Computed values

According to r2SCAN, Ba<sub>3</sub>O<sub>12</sub>Sc<sub>2</sub>Te<sub>2</sub> (P-6m2) has a shear modulus of 24 GPa and a Young's modulus of 66 GPa. At the r2SCAN+rVV10 level, tavorite-type CrFLiO<sub>4</sub>P shows a shear modulus of 60 GPa and a Young's modulus of 149 GPa. At the r2SCAN+rVV10 level, BiPSr<sub>3</sub> (Pm-3m) shows a shear modulus of 24.9 GPa, a Young's modulus of 60.0 GPa, a Poisson ratio of 0.21, a density of 4.44 g/cm³, a hydrostatic bulk modulus of 34.0 GPa and a universal anisotropy index of 1.1. According to r2SCAN, GeIn<sub>4</sub>S<sub>3</sub> (I4/mmm) has a shear modulus of 34.1 GPa, a Young's modulus of 87.6 GPa, a Poisson ratio of 0.28, a density of 5.89 g/cm³, a hydrostatic bulk modulus of 67.3 GPa and a universal anisotropy index of 0.04. At the r2SCAN+U level, UV(BO3)2 (R-3) shows a shear modulus of 50 GPa and a Young's modulus of 134 GPa. At the r2SCAN level, Fe<sub>3</sub>NiY<sub>6</sub> (Cm) shows a shear modulus of 22 GPa and a Young's modulus of 58 GPa. According to r2SCAN, sodium bromide (P6<sub>3</sub>/mmc) has a shear modulus of 4 GPa and a Young's modulus of 12 GPa. In experiments on NaBr (Fm-3m), the shear modulus is 12 GPa (polycrystal, 298 K) and the Young's modulus is 29 GPa. According to r2SCAN+rVV10, GaInSe<sub>3</sub> (P6<sub>1</sub>) has a shear modulus of 18 GPa and a Young's modulus of 46 GPa. According to r2SCAN, GaRhScZn (F-43m) has a shear modulus of 37.3 GPa, a Young's modulus of 103 GPa, a Poisson ratio of 0.38, a density of 7.76 g/cm³, a hydrostatic bulk modulus of 139 GPa and a universal anisotropy index of 21. According to r2SCAN, MnTl3 (P42/mnm) has a shear modulus of 14 GPa and a Young's modulus of 37 GPa. According to r2SCAN, B<sub>5</sub>Y<sub>2</sub> (C2/c) has a shear modulus of 93.7 GPa, a Young's modulus of 227 GPa, a Poisson ratio of 0.21, a density of 4.37 g/cm³, a hydrostatic bulk modulus of 130 GPa and a universal anisotropy index of 1.7. According to r2SCAN+U, Ni<sub>2</sub>O<sub>9</sub>V<sub>4</sub> (Cc) has a shear modulus of 88.7 GPa, a Young's modulus of 233 GPa, a Poisson ratio of 0.32, a density of 5.22 g/cm³, a hydrostatic bulk modulus of 211 GPa and a universal anisotropy index of 0.01. According to r2SCAN, Sm3Ru2Ge2 (Pbcm) has a shear modulus of 40.6 GPa, a Young's modulus of 107 GPa, a Poisson ratio of 0.32, a density of 8.82 g/cm³, a hydrostatic bulk modulus of 100 GPa and a universal anisotropy index of 0.32. At the r2SCAN+rVV10 level, La<sub>2</sub>NiP (Cmcm) shows a shear modulus of 28.2 GPa, a Young's modulus of 72.9 GPa, a Poisson ratio of 0.29, a density of 5.86 g/cm³, a hydrostatic bulk modulus of 57.3 GPa and a universal anisotropy index of 1.1. At the r2SCAN level, akimotoite (MgSiO3) (R-3) shows a shear modulus of 134 GPa and a Young's modulus of 332 GPa. When it is measured, the shear modulus is 132 GPa (ilmenite, 298 K, Voigt-Reuss-Hill average). When MgSiO3 (phase not stated) is measured, the Young's modulus is 90 GPa (ceramic). At the r2SCAN+U level, Ag<sub>5</sub>Cr<sub>2</sub>F<sub>12</sub> (C2/m) shows a shear modulus of 12.2 GPa, a Young's modulus of 34.3 GPa, a Poisson ratio of 0.40, a density of 5.32 g/cm³, a hydrostatic bulk modulus of 53.9 GPa and a universal anisotropy index of 3.9. At the r2SCAN level, MgZn<sub>7</sub> (Fm-3m) shows a shear modulus of 14.7 GPa, a Young's modulus of 41.5 GPa, a Poisson ratio of 0.41, a density of 6.65 g/cm³, a hydrostatic bulk modulus of 75.6 GPa and a universal anisotropy index of 1.5. According to r2SCAN, BaCa<sub>2</sub>Mg<sub>9</sub> (R-3m) has a shear modulus of 20.4 GPa, a Young's modulus of 50.1 GPa, a Poisson ratio of 0.23, a density of 2.10 g/cm³, a hydrostatic bulk modulus of 30.6 GPa and a universal anisotropy index of 0.14. At the r2SCAN level, GaLa<sub>3</sub>O<sub>6</sub> (Cmc2<sub>1</sub>) shows a shear modulus of 47.1 GPa, a Young's modulus of 125 GPa, a Poisson ratio of 0.33, a density of 6.12 g/cm³, a hydrostatic bulk modulus of 123 GPa and a universal anisotropy index of 0.26. At the r2SCAN level, NbSe<sub>2</sub>Sn (P6<sub>3</sub>/mmc) shows a shear modulus of 27.9 GPa, a Young's modulus of 73.3 GPa, a Poisson ratio of 0.31, a density of 6.47 g/cm³, a hydrostatic bulk modulus of 65.7 GPa and a universal anisotropy index of 4.0. At the r2SCAN level, CSTiZr (P6<sub>3</sub>mc) shows a shear modulus of 125 GPa, a Young's modulus of 304 GPa, a Poisson ratio of 0.21, a density of 5.43 g/cm³, a hydrostatic bulk modulus of 177 GPa and a universal anisotropy index of 0.10. According to r2SCAN, B<sub>4</sub>Co<sub>2</sub>W (Immm) has a shear modulus of 202 GPa, a Young's modulus of 504 GPa, a Poisson ratio of 0.25, a density of 10.1 g/cm³, a hydrostatic bulk modulus of 333 GPa and a universal anisotropy index of 0.03. At the r2SCAN level, O<sub>12</sub>Ta<sub>6</sub>Y (Imm2) shows a shear modulus of 120 GPa and a Young's modulus of 301 GPa. According to r2SCAN, Ag<sub>3</sub>LaSr (Cmcm) has a shear modulus of 16.2 GPa, a Young's modulus of 43.4 GPa, a Poisson ratio of 0.34, a density of 6.60 g/cm³, a hydrostatic bulk modulus of 42.5 GPa and a universal anisotropy index of 0.47.